At the r2SCAN meta-GGA level, Ni8Ga2Sb (C2/m, #12) shows an unscreened plasma energy of the conduction electrons of 4.39 eV, a minimum unscreened ħω_p over polarizations of 4.20 eV, a lowest plasmon frequency of 17.48 eV, a −Re(ε)/Im(ε) at a wavelength of 633 nm of 0.45, a solar absorptance of an opaque sample of 38 % and a VLT (10 nm film) of 32 %. According to r2SCAN meta-GGA, BaAgSi (P2_13, #198) has an unscreened plasma energy of the conduction electrons of 1.54 eV, a lowest plasmon frequency of 1.08 eV, a width Δ(ħω) of the transparency band above the plasmon of 0.00 eV, a solar absorptance of an opaque sample of 53 %, a VLT (10 nm film) of 25 % and an average interband contribution to Im(ε) in the 800–2500 nm range of 22. According to r2SCAN meta-GGA, YScIrPd (F-43m, #216) has an unscreened plasma energy of the conduction electrons of 5.62 eV, a lowest plasmon frequency of 12.10 eV, a −Re(ε)/Im(ε) at a wavelength of 633 nm of 0.60, a solar absorptance of an opaque sample of 41 %, a VLT (10 nm film) of 40 % and an average interband contribution to Im(ε) in the 800–2500 nm range of 25. At the r2SCAN meta-GGA level, YHfNi2As2 (P6_3/mmc, #194) shows an unscreened plasma energy of the conduction electrons of 3.05 eV, a minimum unscreened ħω_p over polarizations of 2.90 eV, a lowest plasmon frequency of 17.45 eV, a solar absorptance of an opaque sample of 56 %, a VLT (10 nm film) of 30 % and a width of the photon-energy range with hyperbolic dispersion of 0.00 eV. At the r2SCAN meta-GGA level, C15 CaNi2 (Fd-3m, #227) shows an unscreened plasma energy of the conduction electrons of 3.30 eV, a lowest plasmon frequency of 9.26 eV, a −Re(ε)/Im(ε) at a wavelength of 633 nm of 0.43, a solar absorptance of an opaque sample of 39 %, a VLT (10 nm film) of 32 % and an average interband contribution to Im(ε) in the 800–2500 nm range of 43. At the r2SCAN meta-GGA level, LaRh6As4 (P-6m2, #187) shows an unscreened plasma energy of the conduction electrons of 2.76 eV, a minimum unscreened ħω_p over polarizations of 2.63 eV, a lowest plasmon frequency of 18.07 eV, a solar absorptance of an opaque sample of 48 %, a VLT (10 nm film) of 19 % and a width of the photon-energy range with hyperbolic dispersion of 0.00 eV. At the r2SCAN meta-GGA level, MgRh2PdC (P4/mmm, #123) shows an unscreened plasma energy of the conduction electrons of 2.36 eV, a minimum unscreened ħω_p over polarizations of 2.25 eV, a lowest plasmon frequency of 13.87 eV, a −Re(ε)/Im(ε) at a wavelength of 633 nm of 0.19, a solar absorptance of an opaque sample of 42 % and a VLT (10 nm film) of 25 %. At the r2SCAN meta-GGA level, Pd8Te (I4/mmm, #139) shows an unscreened plasma energy of the conduction electrons of 4.37 eV, a minimum unscreened ħω_p over polarizations of 4.23 eV, a −Re(ε)/Im(ε) at a wavelength of 633 nm of 0.77, a solar absorptance of an opaque sample of 29 %, a VLT (10 nm film) of 24 % and a width of the photon-energy range with hyperbolic dispersion of 0.00 eV. At the r2SCAN meta-GGA level, Ca3Ga4Al4 (Immm, #71) shows an unscreened plasma energy of the conduction electrons of 3.25 eV, a minimum unscreened ħω_p over polarizations of 2.42 eV, a lowest plasmon frequency of 13.45 eV, a −Re(ε)/Im(ε) at a wavelength of 633 nm of 0.11, a solar absorptance of an opaque sample of 37 % and a VLT (10 nm film) of 14 %. At the r2SCAN+rVV10 level, BaZr4Te8 (R-3m, #166) shows an unscreened plasma energy of the conduction electrons of 2.59 eV, a minimum unscreened ħω_p over polarizations of 0.63 eV, a lowest plasmon frequency of 15.27 eV, a solar absorptance of an opaque sample of 67 %, a VLT (10 nm film) of 71 % and a width of the photon-energy range with hyperbolic dispersion of 0.39 eV. According to r2SCAN+rVV10, BiSn3Te4 (R-3m, #166) has an unscreened plasma energy of the conduction electrons of 4.61 eV, a minimum unscreened ħω_p over polarizations of 3.37 eV, a lowest plasmon frequency of 6.57 eV, a −Re(ε)/Im(ε) at a wavelength of 633 nm of 0.89, a solar absorptance of an opaque sample of 28 % and a VLT (10 nm film) of 14 %. At the r2SCAN meta-GGA level, Sr3Pd4Sn4 (Immm, #71) shows an unscreened plasma energy of the conduction electrons of 3.86 eV, a minimum unscreened ħω_p over polarizations of 2.41 eV, a lowest plasmon frequency of 11.44 eV, a −Re(ε)/Im(ε) at a wavelength of 633 nm of 0.71 and a solar absorptance of an opaque sample of 41 %. At the r2SCAN meta-GGA level, Pd12Ag3Al (P4/mmm, #123) shows an unscreened plasma energy of the conduction electrons of 5.43 eV, a minimum unscreened ħω_p over polarizations of 5.37 eV, a −Re(ε)/Im(ε) at a wavelength of 633 nm of 0.63, a solar absorptance of an opaque sample of 30 %, a VLT (10 nm film) of 26 % and a width of the photon-energy range with hyperbolic dispersion of 0.00 eV. According to r2SCAN meta-GGA, LiCaSn (P-6m2) has an unscreened plasma energy of the conduction electrons of 2.52 eV, a minimum unscreened ħω_p over polarizations of 2.41 eV, a lowest plasmon frequency of 12.12 eV, a solar absorptance of an opaque sample of 57 %, a VLT (10 nm film) of 24 % and a width of the photon-energy range with hyperbolic dispersion of 0.00 eV. According to r2SCAN meta-GGA, La3ScIr8 (R3m, #160) has an unscreened plasma energy of the conduction electrons of 2.30 eV, a minimum unscreened ħω_p over polarizations of 2.24 eV, a lowest plasmon frequency of 12.61 eV, a −Re(ε)/Im(ε) at a wavelength of 633 nm of 0.41, a solar absorptance of an opaque sample of 34 % and a VLT (10 nm film) of 16 %. At the r2SCAN meta-GGA level, Ba3Pd3Zn2 (Cmcm, #63) shows an unscreened plasma energy of the conduction electrons of 2.42 eV, a minimum unscreened ħω_p over polarizations of 1.98 eV, a lowest plasmon frequency of 6.49 eV, a −Re(ε)/Im(ε) at a wavelength of 633 nm of 0.23, a solar absorptance of an opaque sample of 46 % and a VLT (10 nm film) of 35 %. According to r2SCAN meta-GGA, Ir2B (Fdd2, #43) has an unscreened plasma energy of the conduction electrons of 3.03 eV, a minimum unscreened ħω_p over polarizations of 2.76 eV, a −Re(ε)/Im(ε) at a wavelength of 633 nm of 0.00, a solar absorptance of an opaque sample of 38 %, a VLT (10 nm film) of 20 % and a width of the photon-energy range with hyperbolic dispersion of 0.00 eV. At the r2SCAN meta-GGA level, DyHg (Pm-3m, #221) shows an unscreened plasma energy of the conduction electrons of 4.76 eV, a lowest plasmon frequency of 7.35 eV, a solar absorptance of an opaque sample of 45 %, a VLT (10 nm film) of 27 % and an average interband contribution to Im(ε) in the 800–2500 nm range of 17. At the r2SCAN meta-GGA level, Sc2Ni3Ru (P6_3/mmc, #194) shows an unscreened plasma energy of the conduction electrons of 3.19 eV, a minimum unscreened ħω_p over polarizations of 2.84 eV, a lowest plasmon frequency of 9.75 eV, a −Re(ε)/Im(ε) at a wavelength of 633 nm of 0.07, a solar absorptance of an opaque sample of 38 % and a VLT (10 nm film) of 18 %. At the r2SCAN meta-GGA level, La2AlGe2 (C2/m, #12) shows an unscreened plasma energy of the conduction electrons of 2.10 eV, a minimum unscreened ħω_p over polarizations of 1.92 eV, a lowest plasmon frequency of 13.30 eV, a solar absorptance of an opaque sample of 50 %, a VLT (10 nm film) of 26 % and a width of the photon-energy range with hyperbolic dispersion of 0.00 eV. According to r2SCAN meta-GGA, Ti4TaNi5Sn5 (R3m) has an unscreened plasma energy of the conduction electrons of 1.79 eV, a minimum unscreened ħω_p over polarizations of 1.24 eV, a lowest plasmon frequency of 15.77 eV, a solar absorptance of an opaque sample of 51 %, a VLT (10 nm film) of 16 % and a width of the photon-energy range with hyperbolic dispersion of 0.00 eV. At the r2SCAN meta-GGA level, Sr2IrZn3Ge4 (P-4m2, #115) shows an unscreened plasma energy of the conduction electrons of 5.14 eV, a minimum unscreened ħω_p over polarizations of 3.33 eV, a lowest plasmon frequency of 14.17 eV, a −Re(ε)/Im(ε) at a wavelength of 633 nm of 0.41, a solar absorptance of an opaque sample of 37 % and a VLT (10 nm film) of 37 %. According to r2SCAN meta-GGA, Sc3MgPt2 (Pmc21) has an unscreened plasma energy of the conduction electrons of 1.86 eV, a minimum unscreened ħω_p over polarizations of 1.77 eV, a lowest plasmon frequency of 11.86 eV, a −Re(ε)/Im(ε) at a wavelength of 633 nm of 0.18, a solar absorptance of an opaque sample of 46 % and a VLT (10 nm film) of 34 %. At the r2SCAN meta-GGA level, WNiB2 (Pnma, #62) shows an unscreened plasma energy of the conduction electrons of 3.38 eV, a minimum unscreened ħω_p over polarizations of 3.08 eV, a −Re(ε)/Im(ε) at a wavelength of 633 nm of 0.02, a solar absorptance of an opaque sample of 44 %, a VLT (10 nm film) of 25 % and a width of the photon-energy range with hyperbolic dispersion of 0.00 eV.